Simulation summary

DFT (r2SCAN) run on F₈Hg₂K in P1̄ finished: states at Fermi level with spin-orbit coupling = 0.36 per eV per atom
DFT (r2SCAN) run on AsGa₅N₄ in Imm2, on the lattice of Al5N4As (remark: without LO-TO splitting) finished: highest zone-center phonon = 713 cm-1
DFT (r2SCAN) run on AsCu₂LaP in Cmcm finished: mean distance from As to its 4 nearest neighbours = 2.463 Å
DFT (r2SCAN) run on post-perovskite CaO₃Pt finished: density = 8.23 g/cm³, energy above competing phases = -16 meV/atom, cohesive energy = 5.05 eV/atom
hybrid DFT (HSE06) run on Cu2ZnSiSe4 in Pmn21 finished: calculated smallest direct gap = 1.716 eV, median energy of the optical transitions = 6.090 eV [measured: smallest direct gap 2.35 eV (wurtz-stannite, 300 K)]
r²SCAN+U run on CrF₆Fr₂Li in P3̄m1 finished: hole mass (in the ab plane) = 36 m_e, hole mass (along c) = 14 m_e
DFT (r2SCAN) run on Ga₂Nb₃Ti in Cmmm finished: absorption of a small sphere in water (400 to 700 nm) = 12 μm²/μm³, absorption of a small sphere in water (700 to 1350 nm) = 4.3 μm²/μm³
r²SCAN+rVV10 run on Sn2GeAs4 in Pc finished: magnetic moment = 0.00 μB/atom
HSE06 with spin–orbit coupling run on Br₇STa₃ in Cm, valence-band holes (remark: The holes are so heavy that they may hop rather than move in bands, which the calculation assumes) finished: Seebeck coefficient at 300 K (doping 1e+18 per cm³) = 750 μV/K, Seebeck coefficient at 300 K (doping 1e+19 per cm³) = 552 μV/K, Seebeck coefficient at 300 K (doping 1e+20 per cm³) = 353 μV/K, Seebeck coefficient at 300 K (doping 1e+21 per cm³) = 151 μV/K
DFT (r2SCAN) run on MnAu4 in I4/mmm finished: plasma frequency = 6.35 eV, rms Fermi velocity = 8.98 ×10⁵ m/s, resistivity times mean free path = 11.5 ×10⁻¹⁶ Ω m², lowest plasma frequency = 6.06 eV, highest plasma frequency = 6.49 eV, resistivity times mean free path along best axis = 10.7 ×10⁻¹⁶ Ω m²
DFT (r2SCAN) run on Lu₂O₇Ti₂ in C2/m, at 300 K finished: frequency below which heat is carried in 100 nm grains (50%) = 69 cm-1, frequency below which heat is carried in 100 nm grains (90%) = 335 cm-1
DFT (r2SCAN) run on AuInPd₄ in C2/m finished: volume = 16.0 Å³/atom
DFT (r2SCAN) run on AlCo₂YZr in Imm2 finished: log moment slope with log volume = 3.70, hydrostatic bulk modulus = 106 GPa
DFT (PBEsol) run on C₃Mn₅ in I4/mcm finished: formation energy = -0.01 eV/atom
r²SCAN+rVV10 run on Cu₂LaSb₂Sr in P3̄m1 finished: absorption of a small sphere in water (400 to 700 nm) = 14 μm²/μm³, absorption of a small sphere in water (700 to 1350 nm) = 2.6 μm²/μm³
r²SCAN+rVV10 run on germanium-arsenic-selenium glass (30 at.% Ge, 5 at.% As and 65 at.% Se) (remark: a learned potential made the glass) finished: density = 4.15 g/cm³